Crystal & Space group & System & Functional & Remark & Result & lab value \\
\hline
Ag2HgSnS2Se2 & Cm & - & r2SCAN+D3(BJ) & - & strong-absorption onset (α = 10 μm⁻¹) 1.578 eV; optical reflectivity at a wavelength of 589 nm 26.12 %; index of refraction n for 589 nm light 2.817; index of refraction n for 193 nm light 2.112; extinction coefficient at 193 nm 1.613 & - \\
chalcopyrite BeSnAs2 & I-42d & (110) surface & HSE06, as a correction to r2SCAN+rVV10 & - & surface ionization energy (HSE06) 5.25 eV; HSE06 electron affinity of the most stable surface 3.93 eV & - \\
InO$_3$Y & P6$_3$cm, hexagonal & - & derived from AMSET without the carriers' screening of phonons (r2SCAN's bands fitted to HSE06's, with spin-orbit coupling), and from the phonons' Boltzmann equation (r2SCAN) & - & maximum n-type thermoelectric figure of merit at 900 K (κ$_L$ scaled from 300 K) 0.049 & - \\
Cu$_2$HfSe$_3$ & C2/m, monoclinic & - & r2SCAN + spin-orbit coupling & The undoped crystal's own electrons and holes change the coefficient by 10 μV/K or more up to 10¹⁸ per cm³ at 600 K and up to 10¹⁹ at 900 K, and the second set's often at heavier doping and lower temperature too. Those values, of which some even have their sign reversed, hang on the gap, and on giving electrons and holes the same relaxation time. r2SCAN usually makes a gap too narrow & intrinsic conductivity normalised by the relaxation time τ at 600 K 0.0075 ×10¹⁸ per Ω m s; intrinsic conductivity normalised by the relaxation time τ at 900 K 0.14 ×10¹⁸ per Ω m s & - \\
MgNiIrAl & F-43m & - & r²SCAN & - & shear modulus G 72.4 GPa; Young's modulus E 188 GPa; Poisson's ratio ν 0.30; ρ 9.41 g/cm³; bulk modulus −V(∂P/∂V) 156 GPa; elastic anisotropy (universal index) 1.6 & - \\
F$_2$I$_2$Os & Cmmm, orthorhombic & - & r2SCAN+rVV10 & - & average Os Bader charge 1.25 e; average I Bader charge 0.02 e; average F Bader charge -0.65 e & - \\
CaF$_{12}$Sb$_2$ & - & atomically thin sheet & SOGGA & - & calculated widest DOS gap near the Fermi level E$_F$ 5.083 eV; calculated HOMO-LUMO energy gap ΔE$_{HL}$ 5.083 eV & - \\
zinc-blende ZnTe(110)/cubic CsCl(110) heterostructure & - & - & r2SCAN+rVV10 with HSE06 band edges & - & valence-band offset (film minus the substrate) 1.41 eV; conduction-band offset (film minus the substrate) -3.14 eV & - \\
(103)-oriented BiO$_2$Y$_2$ surface & I4/mmm, tetragonal & - & r²SCAN & - & E$_{ad}$ (intact H$_2$, r2SCAN) -0.11 eV & - \\
LiNO3 & R-3c, #167 & - & SCAN & - & a-axis lattice constant 4.662 Å; unit cell dimension c 14.878 Å & a = 4.692, c = 15.206 Å (calcite type (NaNO3 structure), hexagonal cell, 293 K) \\
WO2 & Pmna & - & r2SCAN+U & - & calculated energy band gap 1.1 eV & - \\
CsPbVI6 & P1 & - & r2SCAN+U+rVV10 & - & effective mass m$_n$* for electrons 16° away from the c axis 8.1 m0; effective electron mass at 6° to the a* axis 11 m0; electron effective mass at 15° from the normal to the ac plane 15 m0 & - \\